Calculated properties

Crystal & Space group & Case & Theory & Remark & Result \\
\hline
C$_{39}$H$_{31}$NO$_4$S & P1, No. 1 & - & r²SCAN+rVV10 & - & m$_h$* (4° from a) 45 m0 \\
PtFeNa$_4$O$_6$ & C2, No. 5 & - & r²SCAN+U & - & computed band gap 0.00 eV \\
Cd$_4$CaSr$_5$ & P4/mmm, No. 123 & - & DFT-LDA & - & electronic density of states near the Fermi level (within about 0.2 eV) 0.771 states/eV per atom \\
In$_4$NP$_2$Sb & P3m1, No. 156 & P3m1 configuration, 10% heteroatomic pairs & DFT-LDA & - & electronic density of states near the Fermi level (within about 0.4 eV) 0.117 states/eV per atom \\
Ba$_5$Sb$_2$O$_2$ & P4/mmm, No. 123 & - & GW (G0W0 from r²SCAN) & - & computed minimum direct band gap 1.26 eV; quasiparticle weight at the valence band maximum 0.76; spectral weight of the quasiparticle peak at the CBM 0.77; computed E$_g$ (with SOC) 1.09 eV; computed E$_g$^dir (with SOC) 1.09 eV \\
Sn$_3$Mn$_4$Ca$_4$Ge & I4mm, No. 107 & - & DFT-LDA & not the ground state; doubtful: it includes the strain energy of another functional's geometry & E$_f$ -0.15 eV/atom \\
SrNpP$_2$O$_8$ & Cmce, No. 64 & - & r²SCAN+U & - & magnitude of the Np spin magnetic moment with spin-orbit coupling 2.47 Bohr magnetons; total spin magnetic moment with spin-orbit coupling 2.87 μB per formula unit \\
Ga$_{10}$PdSr$_2$ & I4/mmm, No. 139 & substitutional K on the Sr site, on 1 of 4 sublattice sites & BEEF-vdW & - & electronic density of states near the Fermi level (within about 0.4 eV) 0.304 states/eV per atom \\
Sc2CO & C2/c & - & r2SCAN meta-GGA & - & ε$_2$^inter(0.5 eV) 6.4; ε$_2$^inter(0.75 eV) 8.5; ε$_2$^inter(1 eV) 9.9; ε$_2$^inter(1.25 eV) 9.1; ε$_2$^inter(1.5 eV) 8.3; ε$_2$^inter(2 eV) 7.6 \\
Y4AgGa12 & Im-3m & - & r2SCAN meta-GGA & - & zz component of the Y electric-field-gradient tensor in its principal axis system 4.67 ×10²¹ V/m²; Y-site field-gradient asymmetry parameter 0.00; zz component of the Ag electric-field-gradient tensor in its principal axis system 0.00 ×10²¹ V/m² \\
lisiguangite (PtCuBiS$_3$) & - & - & r²SCAN+SOC & The undoped crystal's own electrons and holes change the coefficient by 10 μV/K or more up to 10¹⁹ per cm³ at 600 K and up to 10²⁰ at 900 K, and the second set's often at heavier doping and lower temperature too. Those values, of which some even have their sign reversed, hang on the gap, and on giving electrons and holes the same relaxation time. r2SCAN usually makes a gap too narrow & undoped electrical conductivity over relaxation time along the c axis at 300 K 0.00027 ×10¹⁸ per Ω m s; undoped electrical conductivity over relaxation time along the c axis at 600 K 0.079 ×10¹⁸ per Ω m s; undoped electrical conductivity over relaxation time along the c axis at 900 K 0.63 ×10¹⁸ per Ω m s \\
4H-SnS$_2$ & - & +4.5% biaxial strain parallel to (0001) & DFT-LDA & - & atomic volume 22.6 Å3/atom \\
Ca$_4$OCl$_6$ & P6$_3$mc, No. 186 & - & r2SCAN meta-GGA & - & incompressibility K 44.7 GPa \\
NpTlLiCl$_6$ & P$\bar{3}$1c, No. 163 & - & r²SCAN+U & - & average Bader volume of Li 3.8 Å^3; average Bader volume of Tl 34.0 Å^3; average Bader volume of Np 18.4 Å^3; average Bader volume of Cl 34.3 Å^3 \\
Cd$_5$Mg$_2$STe$_6$ & R3m, No. 160 & - & r2SCAN meta-GGA & - & lowest Γ-point phonon frequency excluding acoustic modes (imaginary reported as negative) 17.29 1/cm \\
Sr3CaTi4O12 & C2 & - & GW (G0W0 from r²SCAN) & - & quasiparticle weight at the valence band maximum 0.74; spectral weight of the quasiparticle peak at the CBM 0.75; computed E$_g$ (with SOC) 3.90 eV \\